HfTa2N (space group #129)
functional: r²SCAN
theoretical density: 15.25 g/cm³
formation energy ΔEcp relative to the most competing phases: 60 meV/atom
DOS at EF: 0.57 per eV per atom

CoCu8 (space group #139)
functional: DFT-LDA
remark: doubtful: it includes the strain energy of another functional's geometry
E_form: 0.1 eV per atom

I-42m Ag2ZnSnS4(001) on I4/mmm Sr4P2O(001)
functional: r²SCAN+rVV10
work of interfacial separation: 1.21 J m⁻²
shortest interatomic distance across the interface: 2.39 Å
interface dipole: 0.810 eV

TiSnS4 (space group #156), (0001)-plane biaxial strain: -3%
functional: PET-OMat-S+D3(BJ) (machine-learned potential)
remark: without LO-TO splitting
ω_max(Γ): 394 cm⁻¹